Formula & Space group & Method & Result \\
\hline
TlYSe$_{2}$ & R-3m, no. 166 & WC & volume of the unit cell (hexagonal axes) 338.3 Å³; number of atoms in the cell 12 \\
HgZn3S4 & Cm & MACE-MPA-0 (machine-learned potential) & cell volume V (16 atoms) 349.4 Å³ \\
nickel (Ni) & Pm-3n, no. 223 & r2SCAN-L & cell volume V 87.39 Å³; number of atoms in the cell 8 \\
Zn$_{3}$PbSe$_{3}$Te & R3m, no. 160 & r2SCAN & cell volume V (hexagonal axes, 24 atoms) 665.6 Å³ \\
Pt4Ni4GeSi7 & Pm & SevenNet-0 (machine-learned potential) & volume of the unit cell 224.6 Å³; number of formula units Z 1 \\
Ag$_{2}$SiS$_{3}$ & Cc, no. 9 & PET-OMAD-S+D3(BJ) (machine-learned potential) & unit cell volume 472.5 Å³; number of formula units Z 4 \\
AgY$_{2}$Mg & Fm-3m, no. 225 & r2SCAN & volume of the unit cell (16 atoms) 409.4 Å³ \\
RhAl$_{3}$O$_{6}$ & R-3, no. 148 & r2SCAN+rVV10 & unit cell volume (hexagonal axes, Z = 6) 539.4 Å³ \\
alpha-platinum(IV) oxide & P-3m1, no. 164 & rVV10 & volume of the unit cell 35.82 Å³; number of atoms in the cell 3 \\
AlAgCu2 & P2/m & EAM (force field) & conventional cell volume (4 atoms) 58.74 Å³ \\
PrZrIr & P4/nmm & r2SCAN & cell volume 147.4 Å³; number of formula units Z 2 \\
Al$_{8}$Cu$_{3}$Rh & C2, no. 5 & PBE & cell volume 363.0 Å³; number of atoms in the cell 24 \\
Bi$_{2}$Mg$_{2}$Ba & P-3m1, no. 164 & PBE & volume of the conventional unit cell (Z = 1) 174.3 Å³ \\
calcium fluorotitanate (CaTiF$_{6}$) & Fm-3m, no. 225 & PBEsol & cell volume V (Z = 4) 556.7 Å³ \\
antiperovskite Ca3SnO & Pm-3m & LDA & cell volume (Z = 1) 104.6 Å³ \\
SnGa$_{2}$MgN$_{4}$ & Pmn2$_{1}$, no. 31 & r2SCAN+rVV10 & unit cell volume (16 atoms) 199.8 Å³ \\